{"compound": "cubic zinc monosulfide", "method": "Stillinger-Weber (force field)", "volume of the unit cell (Z = 4) [Å³]": 158.0}
{"compound": "MgMo₅Se₈", "space_group": "F4̄3m, No. 216", "method": "GFN1-xTB (tight binding)", "volume of the unit cell [Å³]": 1264, "number of formula units Z": 4}